| Crystal | Space group | Case | experiment | Functional | Remark | Result |
|---|---|---|---|---|---|---|
| RbMgCl3 | P63/mmc | - | - | r²SCAN+rVV10 and r²SCAN | - | centre of the most intense infrared absorption band 294 cm⁻¹; integrated intensity of the strongest infrared absorption band 450 km/mol; IR intensity summed over all modes 953 km/mol; maximum polar-mode LO frequency ωLO 355 cm⁻¹ |
| Ta2CrFe | Cmcm | - | - | r2SCAN | - | D(EF) 0.88 per eV per atom |
| CHKN4O | P21/c | - | - | r²SCAN+rVV10 | - | splitting of the top two valence bands 0.00 eV |
| PdAu2O4 | P4/ncc | - | - | r2SCAN | - | σ_abs/V for a small spherical nanoparticle in water at λ = 400–700 nm 13 μm²/μm³; σ_abs/V for a small spherical nanoparticle in water at λ = 700–1350 nm 5.0 μm²/μm³ |
| h-GaTe | - | - | - | HSE06 | - | valence-band Nv*K* at the HSE06 level 1.4; HSE06 hole effective mass along the lightest direction 0.13 m_e; HSE06 hole effective mass along the heaviest direction 0.65 m_e; smallest HSE06-calculated vertical energy distance from the hole band to the next band near the VB edge 0.76 eV; assured valence-band Fermi surface complexity factor Nv*K* from HSE06 1.4; assured hole density-of-states effective mass (HSE06) 0.34 m_e |
| MgTaCo2 | P4/mmm | +0.8% biaxial strain parallel to (001) | - | PBEsol | - | wavenumber of the lowest-lying optical phonon at the Brillouin zone centre (negative if imaginary) 142.8 cm⁻¹ |
| CuAu7Ga2Sb2 | I4/mmm | - | - | r2SCAN | - | L* value 90; CIELAB a* (+ red, − green) -1; b* value 7; C*ab 7 |
| Bi2Te3 | R3m | - | Bi2Te3 (tetradymite, R-3m): electron mass 0.58 m_e (density-of-states) | r²SCAN+rVV10 | - | effective mass of electrons 0.14 m_e |
| ordered Sn0.125Ge0.875 | I-42m | - | - | PET-OMat-S (machine-learned potential) | - | E_form 0.23 eV atom⁻¹ |
| SrNi2AsP | I4mm | - | - | HSE06 | - | calculated band gap 0.00 eV |
| ordered GeSe0.875S0.125 | P-1 | for T = 600 K | - | r²SCAN+rVV10 | - | lattice thermal conductivity along the a axis 2.8 W/(m·K); b-axis lattice thermal conductivity 2.8 W/(m·K); κL,c 1.0 W/(m·K) |
| AsSe | P-3m1 | - | - | r²SCAN+rVV10 | has imaginary modes; may be too low, without LO-TO splitting | highest phonon frequency ω_max 284 cm⁻¹ |
| BaGe2F6 | C2/c | - | - | r2SCAN | - | Ba 5p orbital occupancy per atom 6.0; DOS-weighted average of E − E_VBM over occupied Ba 5p states -11.15 eV; Ge 4s orbital occupancy per atom 1.6; DOS-weighted average of E − E_VBM over occupied Ge 4s states -3.95 eV; Ge 4p orbital occupancy per atom 1.1; DOS-weighted average of E − E_VBM over occupied Ge 4p states -3.31 eV |
| LaCu2Al2 | I4/mmm | - | - | r2SCAN | - | Cu quadrupolar coupling constant CQ (absolute value) 0.214 MHz; maximum copper nuclear quadrupole resonance (NQR) frequency 0.107 MHz; electric field gradient Vzz at Al 0.66 ×10²¹ V/m²; asymmetry parameter of the electric field gradient at Al 0.00; Al quadrupolar coupling constant CQ (absolute value) 2.35 MHz; maximum aluminum nuclear quadrupole resonance (NQR) frequency 0.704 MHz |
| YNiC2 | Amm2 | - | - | HSE06 | - | average DOS within approximately ±0.2 eV of the Fermi level 0.182 states/eV per atom; Fermi-surface average of vF 5.711 10⁵ m/s |
| PdCu4Zn15 | P4/mmm | - | - | r2SCAN | - | mean Bader atomic volume of palladium 17.5 Å3; mean Bader atomic volume of copper 13.2 Å3; mean Bader atomic volume of zinc 13.0 Å3 |
| ZrBi | P4/nmm | neutral interstitial Bi (Bi_i), supercell size: 32 atoms | - | r2SCAN | - | average DOS within approximately ±0.4 eV of the Fermi level 0.581 states/eV per atom |
| LaY3B24 | P4/mmm | - | - | r2SCAN | - | La 5d orbital occupancy per atom 1.6; occupied La 5d band centre relative to EF -4.98 eV; La 4f orbital occupancy per atom 0.3; occupied La 4f band centre relative to EF -2.59 eV; Y 4d orbital occupancy per atom 1.6; occupied Y 4d band centre relative to EF -4.56 eV |
| Ba3GeO5 | P-43m | - | Ba3GeO5 (tetragonal): density 5.79 g/cm³ | r2SCAN | - | hull distance 73 meV/atom; E_coh per atom 5.35 eV atom⁻¹; mass density 5.43 g/cm³ |
| HfTiSnS6 | R-3 | - | - | r²SCAN+rVV10 | - | E_form -1.28 eV atom⁻¹ |
| PdPt3Ag2 | P-3m1 | - | - | r2SCAN | metallic, and in good metals electrons carry most of the heat | Pugh's ductility index (B/G) 3.11; longitudinal acoustic velocity 4.17 km/s; transverse sound velocity 1.98 km/s; mean sound velocity vm 2.23 km/s; Debye characteristic temperature 265 K; theoretical minimum κL 0.72 W/(m·K) |
| amorphous Zr74Ir26 | - | - | - | r2SCAN | a learned potential made the glass | isochoric specific heat capacity from harmonic phonons at 500 K 0.209 J g⁻¹ K⁻¹; isochoric specific heat capacity from harmonic phonons at 600 K 0.210 J g⁻¹ K⁻¹ |
| amorphous SiO2/HfO2 with a mixed-oxide dipole layer (75% Ti, 25% Sr) | - | - | - | r2SCAN | a learned potential made the glass | ΔVT -0.443 V; thickness added by the inserted layer 2.46 Å; formation energy E_f per cation (crystalline oxide reference) -0.286 eV |
| Ti9In2Pd16 | C2/m | distant dopant pair | - | SOGGA11 | - | average DOS within approximately ±0.4 eV of the Fermi level 0.515 states/eV per atom |